Calculated properties

r2SCAN meta-GGA gives LaFeGa4 (Pmma) a formation energy from the elements of -0.39 eV/atom.